Task: estimate the MS-B86bl result for NiRhW6 in Pm-3, no. 200.
Answer: volume of the unit cell 119.7 Å³ and number of formula units Z 1

Q: What does GGA-PBE give for AlCoAgTi in P4mm, no. 99?
A: The unit-cell volume (Z = 1) is 58.57 Å³.

Task: estimate the GGA-PBEsol result for Mn2N in P6_3/mmc, no. 194.
Answer: unit cell volume (6 atoms) 50.84 Å³ and volume per atom 8.474 Å³

Q: What does PET-OMat-S (machine-learned potential) give for PbHgSe2 in P-4m2, no. 115?
A: The unit cell volume is 284.1 Å³ and the number of formula units Z is 2.